DFT results

When FeBON (P4/nmm) is calculated with r2SCAN, the E_f is -0.59 eV atom⁻¹.